Computed values

We ran r2SCAN with HSE06 band edges on interstitial O in spinel ZnIn2O4 (space group Fd-3m) and found that its (+1/+2) defect level below the bottom of the conduction band is 2.58 eV, its (0/+1) defect level above the top of the valence band is 1.40 eV and its donor ionization energy (0/+1) is 1.55 eV.